First-principles data

Q: What does r2SCAN+rVV10 give for Te-As-Se glass (40 at.% As and 18 at.% Se, balance Te) (remark: a learned potential made the glass)?
A: The lattice vibrational entropy at 300 K is 5.47 k_B per atom and the zero-point energy (ZPE) is 22.3 meV per atom.

Task: estimate the r²SCAN result for amorphous Fe74Si16Ta10 (remark: a learned potential made the glass).
Answer: lattice vibrational entropy at 300 K 3.50 k_B per atom and zero-point energy (ZPE) 39.0 meV per atom

Task: estimate the r2SCAN+rVV10 result for amorphous Ta52Ti21Nb7Te20 oxide (remark: a learned potential made the glass).
Answer: lattice vibrational entropy at 300 K 2.44 k_B per atom and zero-point energy (ZPE) 70.6 meV per atom

Task: estimate the r2SCAN+rVV10 result for aluminum hafnium magnesium oxide glass (Al0.62Hf0.24Mg0.14O1.55) (remark: a learned potential made the glass).
Answer: lattice vibrational entropy at 300 K 1.86 k_B per atom and zero-point energy (ZPE) 82.3 meV per atom

Task: estimate the r2SCAN+rVV10 result for Al-La-O glass (cation ratio Al:La = 75:25) (remark: a learned potential made the glass).
Answer: lattice vibrational entropy at 300 K 2.01 k_B per atom and zero-point energy (ZPE) 81.1 meV per atom

Task: estimate the r2SCAN+rVV10 result for Na24.38O50.25La0.5B24.88 glass (remark: a learned potential made the glass).
Answer: lattice vibrational entropy at 300 K 2.27 k_B per atom and zero-point energy (ZPE) 96.6 meV per atom

Task: estimate the r2SCAN+rVV10 result for amorphous Hf90Al10 oxynitride with 50% N (remark: a learned potential made the glass).
Answer: lattice vibrational entropy at 300 K 2.43 k_B per atom and zero-point energy (ZPE) 69.6 meV per atom

Q: What does r2SCAN+rVV10 give for HfZrAlON glass (16.5 at.% Hf, 12.9 at.% Zr, 6.4 at.% Al, 55.9 at.% O and 8.3 at.% N) (remark: a learned potential made the glass)?
A: The lattice vibrational entropy at 300 K is 2.25 k_B per atom and the zero-point energy (ZPE) is 71.4 meV per atom.

Task: estimate the r2SCAN+rVV10 result for Se-As glass (44 at.% As, balance Se) (remark: a learned potential made the glass).
Answer: lattice vibrational entropy at 300 K 5.02 k_B per atom and zero-point energy (ZPE) 26.3 meV per atom

Q: What does r2SCAN+rVV10 give for a-Pb17Nb10.2Hf7.6Bi3O62.2 (remark: a learned potential made the glass)?
A: The lattice vibrational entropy at 300 K is 3.19 k_B per atom and the zero-point energy (ZPE) is 56.7 meV per atom.

Q: What does r2SCAN+rVV10 give for tantalum aluminum zirconium oxide glass (Ta0.89Al0.06Zr0.05O2.415) (remark: a learned potential made the glass)?
A: The lattice vibrational entropy at 300 K is 2.38 k_B per atom and the zero-point energy (ZPE) is 72.9 meV per atom.

Task: estimate the r2SCAN+rVV10 result for amorphous Zr69Y31 oxide (remark: a learned potential made the glass).
Answer: lattice vibrational entropy at 300 K 2.36 k_B per atom and zero-point energy (ZPE) 65.4 meV per atom

Q: What does r2SCAN+rVV10 give for amorphous Ge16Ag13Te42Se29 (remark: a learned potential made the glass)?
A: The lattice vibrational entropy at 300 K is 5.59 k_B per atom and the zero-point energy (ZPE) is 21.0 meV per atom.

Q: What does r2SCAN+rVV10 give for Si0.554N0.446:H glass (35 at.% H, ρ = 2.274 g/cm³) (remark: a learned potential made the glass)?
A: The lattice vibrational entropy at 300 K is 1.174 k_B per atom and the zero-point energy (ZPE) is 147 meV per atom.

Q: What does r2SCAN+rVV10 give for an amorphous solid of 24.7% Li2O, 75.3% B2O3 by moles (remark: a learned potential made the glass)?
A: The lattice vibrational entropy at 300 K is 1.48 k_B per atom and the zero-point energy (ZPE) is 122 meV per atom.

Q: What does r2SCAN+rVV10 give for germanium niobium bismuth oxide glass (Ge0.75Nb0.18Bi0.07O2.055) (remark: a learned potential made the glass; the cells have voids)?
A: The lattice vibrational entropy at 300 K is 2.42 k_B per atom and the zero-point energy (ZPE) is 76.3 meV per atom.